| Crystal | Symmetry | Case | Method | Remark | Result |
|---|---|---|---|---|---|
| Cs2VBr4F2 | C2/m | - | r2SCAN+U+rVV10 | - | Vzz at the F nucleus 4.74 ×10²¹ V/m²; (Vxx − Vyy)/Vzz at the F site 0.16 |
| Hf2MnNi3 | P63/mmc | - | r2SCAN | - | Fermi-level density of states g(EF) in the presence of SOC 0.73 per eV per atom; cohesive energy including spin-orbit coupling 5.23 eV/atom |
| Hf3PN6 | Cmc21 | - | r2SCAN | - | Fermi-level density of states g(EF) in the presence of SOC 0.09 per eV per atom; cohesive energy including spin-orbit coupling 6.43 eV/atom |
| orthorhombic ZnSiN2 | Pna21 | substitutional Al impurity at the Zn site (AlZn) | r2SCAN with HSE06 band edges | - | (+1/0) donor level above the valence band 4.80 eV; (+1/0) donor level below the conduction band 0.05 eV |
| ordered BaW0.5Mo0.5O4 | I-4 | - | r2SCAN | signs depend on the cell's orientation | Pockels coefficient r63 -0.08 pm/V; Pockels coefficient r13 -0.05 pm/V; Pockels coefficient r51 -0.03 pm/V; Pockels coefficient r41 -0.02 pm/V |
| LaCu3Si2 | C2/m | - | r2SCAN | metallic, and in good metals electrons carry most of the heat | bulk-to-shear modulus ratio 2.05; speed of sound (longitudinal) 5.34 km/s; transverse acoustic velocity 2.91 km/s; mean sound velocity vm 3.24 km/s; θ_Debye 380 K; κL,min 0.96 W m-1 K-1 |
| Zn3Mn6O16 | P21 | - | r2SCAN+U shifted to the HSE06 gap | - | long-wavelength index of refraction 2.78; high-frequency dielectric constant 7.72; index of refraction n for 589 nm light 1.40; Δn (long-wavelength limit) 0.194; birefringence at 589 nm 0.455; lowest photon energy with direct absorption coefficient α_dir ≥ 1 μm⁻¹ 1.49 eV |
| Hf3AuCu2Zn3 | P-62m | - | MACE-MPA-0 (machine-learned potential) | doubtful: it relaxed to a cell whose proportions differ from the given one's by over 8% | incompressibility 123 GPa |
| Na4Ga3Si3O12Br | P-43n | - | r2SCAN | - | average Bader volume of Na 9.4 Å^3; average Bader volume of Ga 9.0 Å^3; average Bader volume of Si 2.8 Å^3; average Bader volume of O 19.1 Å^3; average Bader volume of Br 54.2 Å^3 |
| V2NiB2 | P4/mbm | - | r2SCAN | - | density of states at the Fermi energy 0.71 per eV per atom |
| BiMgO3 | R3 | - | r2SCAN | - | bulk-to-shear modulus ratio 2.09; speed of sound (longitudinal) 5.21 km/s; transverse acoustic velocity 2.81 km/s; mean sound velocity vm 3.14 km/s; θ_Debye 402 K; κL,min 1.1 W m-1 K-1 |
| BaTa(BF4)F6 | P2/c | - | HSE06 | - | calculated energy gap 8.2 eV |
| Cr2N | P2/c | - | r2SCAN | - | density of states at the Fermi energy 0.10 per eV per atom |
| CoSi2/Cd2SeTe(001) metal-semiconductor junction | - | - | r2SCAN with HSE06 band edges | this method failed a lab check: a barrier's change between two contacts on one III–V crystal; this method failed a lab check: a barrier's change between two nitrides or other such compounds on Si or Ge | barrier height ΦBn 0.542 eV; barrier height ΦBp 0.555 eV |
| FeIr2Ge4 | C2/m | - | r2SCAN | - | Vzz at the Fe nucleus -4.35 ×10²¹ V/m²; (Vxx − Vyy)/Vzz at the Fe site 0.75 |
| YRuSn2 | Cmcm | - | r2SCAN | - | elastic shear modulus 48.7 GPa; modulus of elasticity 127 GPa; ν 0.30; theoretical density 8.20 g/cm3; bulk modulus of elasticity 107 GPa; elastic anisotropy index Aᵁ 1.2 |
| CdGaAsS | R3m | - | r2SCAN | - | high-frequency dielectric constant 8.44; ionic dielectric constant 3.12; refractive index n 2.91; birefringence magnitude 0.160; below-bandgap Fresnel reflectance 0.238; electronic part of the polarisability (αel) 16.3 Å³ per formula unit |
| C13H15CuN3O5 | Pc | - | r2SCAN+rVV10 shifted to the HSE06 gap | - | long-wavelength index of refraction 1.67; high-frequency dielectric constant 2.77; index of refraction n for 589 nm light 1.69; Δn (long-wavelength limit) 0.195; birefringence at 589 nm 0.210; Abbe no. 36 |
| Sc2Pd3Si | P63/mmc | - | r2SCAN | - | density of states at the Fermi energy 0.47 per eV per atom |
| W16Mo15Ru | Immm | neutral Mo vacancy (VMo), Mo-rich regime | r2SCAN | - | ΔEf 3.0 eV |
| CdZn3S4 | P-43m | (331) surface | r2SCAN | may be polar | γ_surf 0.7 J/m2 |
| Rh3InSnSe2 | R-3m | - | r2SCAN+rVV10 | - | energy above the lowest-energy combination of other phases 5 meV/atom; crystal binding energy relative to isolated atoms 4.67 eV/atom |
| CdO | P63/m | (0001) facet, film thickness 7.4 Å | r2SCAN | - | surface ionization energy 6.0 eV |
| cubic ScPt3(111)/hexagonal MoS2(0001) | - | - | r2SCAN+rVV10 | - | minimum distance across the interface d_min 2.42 Å; interfacial dipole energy 0.13 eV |